Simulation summary

Au3In4Bi3 [P3m1]
functional: PBEsol
remark: without LO-TO splitting
highest-frequency Γ mode without LO–TO splitting: 145 cm⁻¹

CaPd₄Bi₂ intermetallic [#136]
functional: PBEsol
remark: without LO-TO splitting
highest-frequency Γ mode without LO–TO splitting: 185 cm⁻¹

gold bismuth sulfide AuBiS₂ [#166], (0001) in-plane biaxial strain of +1.5%, no out-of-plane cell relaxation
functional: N12
remark: without LO-TO splitting
highest-frequency Γ mode without LO–TO splitting: 376 cm⁻¹

L12 Ni₃Pd [#221]
functional: HSE06
remark: without LO-TO splitting
highest-frequency Γ mode without LO–TO splitting: 239 cm⁻¹

Fe₄O₄(AsO₄)₃ [#215]
functional: r2SCAN+U
remark: has imaginary modes; without LO-TO splitting
highest-frequency Γ mode without LO–TO splitting: 880 cm⁻¹

sodium silver bromide NaAg₄Br₅ [#139], +0.8% (001) biaxial strain
functional: HSE06
remark: without LO-TO splitting
highest-frequency Γ mode without LO–TO splitting: 157 cm⁻¹

Ruddlesden–Popper K₂SrTa₂O₇, pressure: 12 GPa
functional: r²SCAN
remark: without LO-TO splitting
highest-frequency Γ mode without LO–TO splitting: 863 cm⁻¹

Ti₅Zn₂Al intermetallic [#139]
functional: PET-MAD-S 1.6 (machine-learned potential)
remark: without LO-TO splitting
highest-frequency Γ mode without LO–TO splitting: 299 cm⁻¹

NaZnAsO₄ [#82]
functional: SevenNet-l3i5 (machine-learned potential)
remark: without LO-TO splitting
highest-frequency Γ mode without LO–TO splitting: 790 cm⁻¹

SrCaO4 [C2]
functional: PBEsol
remark: without LO-TO splitting
highest-frequency Γ mode without LO–TO splitting: 885 cm⁻¹

Cd3HgSTe3 [P3m1]
functional: r²SCAN
remark: without LO-TO splitting
highest-frequency Γ mode without LO–TO splitting: 264 cm⁻¹

LaAu₂Al intermetallic [#166]
functional: PBEsol
remark: without LO-TO splitting
highest-frequency Γ mode without LO–TO splitting: 271 cm⁻¹